Calculations on Ag2SnPbBr6 (Cm) with DFT-r2SCAN yield a cell volume V (20 atoms) of 737.1 Å³. Calculations on 21R-SiC with PBE+D3 yield a cell volume V (hexagonal axes) of 442.4 Å³, a number of formula units Z of 21 and a volume per atom of 10.53 Å³. With DFT-r2SCAN, we obtain for Fe2GeN3 (#36) a cell volume V (24 atoms) of 272.2 Å³ and a volume per atom of 11.34 Å³. With DFT-r2SCAN, we obtain for Co2Ru2Ir5 (#2) a cell volume V of 120.5 Å³ and a number of atoms in the cell of 9. Calculations on CoCr2O6 (#136) with r²SCAN+U yield a cell volume V of 164.7 Å³ and a number of atoms in the cell of 18. With GFN1-xTB (tight binding), we obtain for 2H-WS2 (remark: doubtful: it relaxed to a cell whose proportions differ from the given one's by over 8%) a cell volume V (6 atoms) of 102.5 Å³. With DFT-r2SCAN, we obtain for BaIrZn4 (#63) a cell volume V (24 atoms) of 470.6 Å³. Calculations on Ga6TeSe2S3 (P3m1) with r²SCAN+D3(BJ) yield a cell volume V of 286.2 Å³, a number of atoms in the cell of 12 and a volume per atom of 23.85 Å³.